Simulation summary

According to r²SCAN, petedunnite (CaZnSi2O6) in C2/c (at 300 K) has a median speed of heat-carrying phonons along the highest-κ direction of 2.8 km s⁻¹ and a κ-weighted median phonon lifetime for transport along the most conductive direction of 2.2 ps.

According to r2SCAN+SOC, Co2Al3 in I4/mmm has a m_orb(Co) for M ∥ c of 0.026 μ_B.

According to r²SCAN, La3Pd4In7 in C2/m has a free-carrier plasma frequency of 2.99 eV, an RMS Fermi velocity of 3.88 ×10⁵ m/s, a λ × ρ_0 of 23.8 ×10⁻¹⁶ Ω m², a minimum unscreened plasma frequency of 2.25 eV, an ω_p,max of 3.86 eV and a figure of merit ρλ along the optimal transport axis of 15.4 ×10⁻¹⁶ Ω m².

According to r2SCAN+rVV10, Fm-3m PbS(100) on Ibam SiS2(010) has a W_sep of 0.23 J m⁻², a shortest distance across the interface of 3.41 angstrom and an interfacial dipole of 0.05 eV.

At the r²SCAN level, Sr2Fe2OS2F2 in I4/mmm shows a 3d orbital population per Fe atom (occupied states) of 6.3, an occupied Fe 3d band center relative to the valence band maximum of -3.08 eV, a 2p orbital population per O atom (occupied states) of 5.2, an occupied O 2p band center relative to the valence band maximum of -5.58 eV, a 3p orbital population per S atom (occupied states) of 5.2 and an occupied S 3p band center relative to the valence band maximum of -3.25 eV.

At the r²SCAN level, PbSb2O6-type CaSb2O6 shows a bulk elastic modulus of 110 GPa.

According to r²SCAN, Pd5Al6 in P-3m1 has a formation enthalpy of -0.8 eV per atom.

According to r2SCAN+rVV10, Bi4Te3 in R-3m has a solar absorptance α_s (opaque) of 37 %, a visible light transmittance of a 10 nm film of 7 %, a width of the photon-energy range with hyperbolic dispersion of 0.00 eV and a mean ε2 over 800–2500 nm (interband only, no Drude term) of 26.